At the r²SCAN+U+rVV10 shifted to the HSE06 gap level, TlMoBr6 [P-1, triclinic] shows a principal index of refraction at λ = 589 nm with vibration direction 38° from c of 2.24, a principal refractive index at 589 nm (52° from b) of 2.44 and a refractive index for 589 nm light polarised at an angle of 22° to the a-axis of 2.55.